{"formula": "rhombohedral CoCuS2", "sg": "R-3m, rhombohedral", "xc": "r²SCAN", "ab-plane effective electron mass [m_e]": 0.56, "me*[001] [m_e]": 0.45}
{"formula": "rhombohedral BiY3K4O8", "sg": "R-3m, rhombohedral", "xc": "r²SCAN", "ab-plane effective electron mass [m_e]": 1.6, "me*[001] [m_e]": 1.5}
{"formula": "Na2BeGeSe4", "sg": "I-4", "xc": "r²SCAN", "ab-plane effective electron mass [m_e]": 2.8, "me*[001] [m_e]": 0.87}
{"formula": "Cu2ZnZrS4", "sg": "I-42m", "xc": "r²SCAN", "ab-plane effective electron mass [m_e]": 0.73, "me*[001] [m_e]": 21}
{"formula": "tetragonal PtS", "sg": "P42/m, tetragonal", "xc": "r²SCAN", "ab-plane effective electron mass [m_e]": 0.56, "me*[001] [m_e]": 1.0}
{"formula": "monoclinic ZrSe2Br2", "sg": "C2/m, monoclinic", "xc": "r2SCAN+rVV10", "me* (8° from [10−1]) [m_e]": 0.54, "electron effective mass along the b axis [m_e]": 1.1, "me* (6° from [101]) [m_e]": 1.6}
{"formula": "CdCN2", "sg": "R-3m", "xc": "r²SCAN", "ab-plane effective electron mass [m_e]": 0.68, "me*[001] [m_e]": 0.70}
{"formula": "C8H13NO7", "sg": "P-1", "xc": "r2SCAN+rVV10", "me* (4° from [110]) [m_e]": 6.2, "me* (15° from [1−10]) [m_e]": 9.7}